Calculations on Fe4Ru8Ga3Ge (R-3m) with DFT (r2SCAN) yield an energy above hull (E_hull) of 0.0 meV per atom, a cohesive energy of 5.32 eV atom⁻¹, a N(EF) of 0.53 per eV per atom, a γ_bare of 19.8 mJ/(mol K²) and a density of 10.34 g/cc.
With DFT (r2SCAN), we obtain for Mg6CoGa2 (Imm2) an energy above hull (E_hull) of 66 meV per atom, a cohesive energy of 2.35 eV atom⁻¹, a N(EF) of 0.35 per eV per atom, a γ_bare of 7.56 mJ/(mol K²) and a density of 3.41 g/cc.
Calculations on CaY2In3 (P4/mmm) with DFT (r2SCAN) yield an energy above hull (E_hull) of 16 meV per atom, a cohesive energy of 3.51 eV atom⁻¹, a N(EF) of 0.57 per eV per atom, a γ_bare of 8.10 mJ/(mol K²) and a density of 5.77 g/cc.
With DFT (r2SCAN), we obtain for ZnPdSc (Cmcm) an energy above hull (E_hull) of 0.0 meV per atom, a cohesive energy of 3.94 eV atom⁻¹, a N(EF) of 0.53 per eV per atom, a γ_bare of 3.78 mJ/(mol K²) and a density of 7.03 g/cc.
With DFT (r2SCAN), we obtain for BiPt5Mg (P4/mmm) an energy above hull (E_hull) of 44 meV per atom, a cohesive energy of 5.03 eV atom⁻¹, a N(EF) of 0.43 per eV per atom, a γ_bare of 7.14 mJ/(mol K²), a density of 16.3 g/cc and a heat of formation with spin-orbit effects included of -0.338 eV atom⁻¹.
Calculations on AgRh2Y5 (I4/mcm) with DFT (r2SCAN) yield an energy above hull (E_hull) of 5 meV per atom, a cohesive energy of 4.87 eV atom⁻¹, a N(EF) of 0.65 per eV per atom, a γ_bare of 12.16 mJ/(mol K²) and a density of 6.33 g/cc.
Calculations on Ni3Ca2Sr2C5 (C2/m) with DFT (r2SCAN) yield an energy above hull (E_hull) of 0.0 meV per atom, a cohesive energy of 5.22 eV atom⁻¹, a N(EF) of 0.21 per eV per atom, a γ_bare of 5.9 mJ/(mol K²) and a density of 4.08 g/cc.
Calculations on Pd12Mg3Sc (P4/mmm) with DFT (r2SCAN) yield an energy above hull (E_hull) of 8 meV per atom, a cohesive energy of 4.21 eV atom⁻¹, a N(EF) of 0.86 per eV per atom, a γ_bare of 32.3 mJ/(mol K²) and a density of 9.45 g/cc.
With DFT (r2SCAN), we obtain for ZrHf3N (Pm-3m) an energy above hull (E_hull) of 83 meV per atom, a cohesive energy of 6.68 eV atom⁻¹, a N(EF) of 0.81 per eV per atom, a γ_bare of 9.60 mJ/(mol K²), a density of 11.61 g/cc and a heat of formation with spin-orbit effects included of -0.765 eV atom⁻¹.
With DFT (r2SCAN), we obtain for In11Ni6Pr5 (Cmmm) an energy above hull (E_hull) of 0.0 meV per atom, a N(EF) of 0.36 per eV per atom, a γ_bare of 18.7 mJ/(mol K²) and a density of 8.14 g/cc.
Calculations on GaZn2Mg2 (Immm) with DFT (r2SCAN) yield an energy above hull (E_hull) of 63 meV per atom, a cohesive energy of 1.95 eV atom⁻¹, a N(EF) of 0.24 per eV per atom, a γ_bare of 2.80 mJ/(mol K²) and a density of 4.62 g/cc.
With DFT (r2SCAN), we obtain for AgCu2RhSc4 (R-3m) an energy above hull (E_hull) of 14 meV per atom, a cohesive energy of 4.48 eV atom⁻¹, a N(EF) of 0.71 per eV per atom, a γ_bare of 13.28 mJ/(mol K²) and a density of 6.10 g/cc.
Calculations on PtPdTe3 (R-3m) with r2SCAN+rVV10 yield an energy above hull (E_hull) of 13 meV per atom, a cohesive energy of 4.01 eV atom⁻¹, a N(EF) of 0.31 per eV per atom, a γ_bare of 3.65 mJ/(mol K²), a density of 9.55 g/cc and a heat of formation with spin-orbit effects included of -0.374 eV atom⁻¹.
Calculations on Al3MnZr3Ge2 (P-62m) with DFT (r2SCAN) yield an energy above hull (E_hull) of 70 meV per atom, a cohesive energy of 4.91 eV atom⁻¹, a N(EF) of 0.40 per eV per atom, a γ_bare of 8.46 mJ/(mol K²) and a density of 5.96 g/cc.
Calculations on ordered YTe0.5S0.5 (R-3m) with r2SCAN+rVV10 yield an energy above hull (E_hull) of 37 meV per atom, a cohesive energy of 5.51 eV atom⁻¹, a N(EF) of 0.27 per eV per atom, a γ_bare of 1.30 mJ/(mol K²), a density of 5.65 g/cc and a heat of formation with spin-orbit effects included of -1.941 eV atom⁻¹.
Calculations on Pd8Sn2Ge (Immm) with DFT (r2SCAN) yield an energy above hull (E_hull) of 60 meV per atom, a cohesive energy of 4.38 eV atom⁻¹, a N(EF) of 0.38 per eV per atom, a γ_bare of 9.9 mJ/(mol K²), a density of 10.81 g/cc and a heat of formation with spin-orbit effects included of -0.449 eV atom⁻¹.
With DFT (r2SCAN), we obtain for Zn4Sr3Ba2 (P2_1/c) an energy above hull (E_hull) of 40 meV per atom, a cohesive energy of 1.85 eV atom⁻¹, a N(EF) of 0.84 per eV per atom, a γ_bare of 17.82 mJ/(mol K²) and a density of 4.05 g/cc.
Calculations on Sc2LaS4 (Cmcm) with DFT (r2SCAN) yield an energy above hull (E_hull) of 3 meV per atom, a cohesive energy of 5.73 eV atom⁻¹, a N(EF) of 0.33 per eV per atom, a γ_bare of 5.53 mJ/(mol K²) and a density of 3.98 g/cc.
Calculations on Zn2La4N (C2/m) with DFT (r2SCAN) yield an energy above hull (E_hull) of 52 meV per atom, a cohesive energy of 3.96 eV atom⁻¹, a N(EF) of 0.76 per eV per atom, a γ_bare of 12.46 mJ/(mol K²) and a density of 6.36 g/cc.
Calculations on Pd7Zr (Fm-3m) with DFT (r2SCAN) yield an energy above hull (E_hull) of 56 meV per atom, a cohesive energy of 4.73 eV atom⁻¹, a N(EF) of 0.62 per eV per atom, a γ_bare of 11.76 mJ/(mol K²) and a density of 11.22 g/cc.
With DFT (r2SCAN), we obtain for In3Nb2Ti4C3 (C2/c) an energy above hull (E_hull) of 4 meV per atom, a cohesive energy of 5.85 eV atom⁻¹, a N(EF) of 0.43 per eV per atom, a γ_bare of 12.2 mJ/(mol K²) and a density of 6.86 g/cc.
Calculations on Ir11Mg6B6 (Pmmm) with DFT (r2SCAN) yield an energy above hull (E_hull) of 0.0 meV per atom, a cohesive energy of 5.99 eV atom⁻¹, a N(EF) of 0.17 per eV per atom, a γ_bare of 9.0 mJ/(mol K²), a density of 13.26 g/cc and a heat of formation with spin-orbit effects included of -0.501 eV atom⁻¹.
With DFT (r2SCAN), we obtain for Al3Hf2Mg (P6_3/mmc) an energy above hull (E_hull) of 67 meV per atom, a cohesive energy of 4.55 eV atom⁻¹, a N(EF) of 0.50 per eV per atom, a γ_bare of 7.14 mJ/(mol K²), a density of 7.12 g/cc and a heat of formation with spin-orbit effects included of -0.351 eV atom⁻¹.
Calculations on AlCoPu (Amm2) with DFT (r2SCAN) yield an energy above hull (E_hull) of 94 meV per atom, a cohesive energy of 4.14 eV atom⁻¹, a N(EF) of 0.68 per eV per atom, a γ_bare of 4.80 mJ/(mol K²), a density of 10.45 g/cc and a heat of formation with spin-orbit effects included of -0.329 eV atom⁻¹.
With DFT (r2SCAN), we obtain for ZnPt2Ba3 (Pnma) an energy above hull (E_hull) of 26 meV per atom, a cohesive energy of 3.86 eV atom⁻¹, a N(EF) of 0.47 per eV per atom, a γ_bare of 6.60 mJ/(mol K²), a density of 7.63 g/cc and a heat of formation with spin-orbit effects included of -0.667 eV atom⁻¹.
With DFT (r2SCAN), we obtain for Sc8As4Se3 (C2/m) an energy above hull (E_hull) of 52 meV per atom, a cohesive energy of 5.00 eV atom⁻¹, a N(EF) of 0.48 per eV per atom, a γ_bare of 16.9 mJ/(mol K²) and a density of 4.65 g/cc.
Calculations on Sc2Mn2Ga2C (C2/m) with DFT (r2SCAN) yield an energy above hull (E_hull) of 0.0 meV per atom, a cohesive energy of 4.50 eV atom⁻¹, a N(EF) of 0.24 per eV per atom, a γ_bare of 3.92 mJ/(mol K²) and a density of 5.35 g/cc.
Calculations on GaLa2Ge3 (Fmmm) with DFT (r2SCAN) yield an energy above hull (E_hull) of 56 meV per atom, a cohesive energy of 4.48 eV atom⁻¹, a N(EF) of 0.45 per eV per atom, a γ_bare of 6.30 mJ/(mol K²) and a density of 6.56 g/cc.
Calculations on Tl-2212 (Cu2CaBa2Tl2O8) with r2SCAN+U yield an energy above hull (E_hull) of 28 meV per atom, a N(EF) of 0.07 per eV per atom, a γ_bare of 2.4 mJ/(mol K²), a density of 7.04 g/cc and a heat of formation with spin-orbit effects included of -1.738 eV atom⁻¹. Experiment gives it a density of 7.46 g/cm³ (2212, theoretical density of ideal crystal).
With DFT (r2SCAN), we obtain for Pd9CrNb2 (P4/mmm) an energy above hull (E_hull) of 18 meV per atom, a cohesive energy of 4.78 eV atom⁻¹, a N(EF) of 0.28 per eV per atom, a γ_bare of 7.9 mJ/(mol K²) and a density of 10.89 g/cc.
With r2SCAN+rVV10, we obtain for Pa2RbS5 (Immm) an energy above hull (E_hull) of 0.0 meV per atom, a cohesive energy of 5.60 eV atom⁻¹, a N(EF) of 0.28 per eV per atom, a γ_bare of 5.28 mJ/(mol K²), a density of 5.82 g/cc and a heat of formation with spin-orbit effects included of -1.873 eV atom⁻¹.
Calculations on CuPd6As (I4/mmm) with DFT (r2SCAN) yield an energy above hull (E_hull) of 57 meV per atom, a cohesive energy of 4.10 eV atom⁻¹, a N(EF) of 0.51 per eV per atom, a γ_bare of 9.52 mJ/(mol K²) and a density of 11.13 g/cc.